## olivine-type CaYbInS4
r2SCAN+rVV10 results
m_e* (DOS): 17 m₀
effective conduction band density of states (300 K): 1.7e+21 cm⁻³
energy distance to the next-lowest conduction band with the same spin orientation: 0.00 eV
effective mass of holes: 1.5 m₀
density-of-states mass m_d* for holes: 2.0 m₀
hole effective density of states (Nv) at 300 K: 6.8e+19 cm⁻³